crystal & symmetry & theory & result \\
\hline
LiTiTe2 & P-3m1 & r2SCAN+D4 & unit-cell volume 94.16 Å³; number of formula units Z 1; volume per atom 23.54 Å³ \\
triclinic Al(N3)Cl2 & P-1 & r2SCAN+rVV10 & cell volume (Z = 1) 97.74 Å³; volume per atom 16.29 Å³ \\